Formula & Symmetry & Functional & Directionally averaged bare plasma frequency [eV] & ω_p (basal plane) [eV] & Bare c-axis plasma frequency ω_p,c [eV] & Direction-averaged ρλ [10⁻¹⁶ Ω m²] & (ρλ)_ab [10⁻¹⁶ Ω m²] & ρλ along the c-axis [10⁻¹⁶ Ω m²] \\
\hline
Mg4SbSn & P4/mmm & DFT-PBEsol & 4.870 & 4.865 & 4.881 & 16.11 & 16.04 & 16.26 \\